Computed values

hexagonal SrNi9P5 in P63/mmc by r2SCAN -> CIE L* 77, colour parameter a* 0.00, b* 5, chroma in the CIE L*a*b* colour space 5
orthorhombic Ti3GaAl2 in Cmmm by r2SCAN -> CIE L* 75, colour parameter a* 0.00, b* 0.00, chroma in the CIE L*a*b* colour space 1
Pd4Pt5Ge4 in I4/m by r2SCAN -> CIE L* 76, colour parameter a* 2, b* 2, chroma in the CIE L*a*b* colour space 3
hexagonal CaCu2Ga in P63/mmc by r2SCAN -> CIE L* 78, colour parameter a* 10, b* 3, chroma in the CIE L*a*b* colour space 10
orthorhombic ErNiB4 in Pbam by r2SCAN -> CIE L* 68, colour parameter a* 4, b* 0.00, chroma in the CIE L*a*b* colour space 4
Sc5RhCu4 in P4/mmm by r2SCAN -> CIE L* 69, colour parameter a* 7, b* 12, chroma in the CIE L*a*b* colour space 13
hexagonal Nb4InC3 in P63/mmc by r2SCAN -> CIE L* 81, colour parameter a* -1, b* 2, chroma in the CIE L*a*b* colour space 2
monoclinic Mg2Pd3Ga2 in C2/m by r2SCAN -> CIE L* 79, colour parameter a* 5, b* 5, chroma in the CIE L*a*b* colour space 7
L12 Cu3Au by r2SCAN -> CIE L* 84, colour parameter a* 0.00, b* 10, chroma in the CIE L*a*b* colour space 10
tetragonal CaSc2Pt2 in I4/mmm by r2SCAN -> CIE L* 74, colour parameter a* 0.00, b* 16, chroma in the CIE L*a*b* colour space 16
La2ScSnO in P4/mmm by r2SCAN -> CIE L* 74, colour parameter a* -2, b* 3, chroma in the CIE L*a*b* colour space 3
tetragonal Mg5RhAg in P4/mmm by r2SCAN -> CIE L* 84, colour parameter a* 7, b* 1, chroma in the CIE L*a*b* colour space 7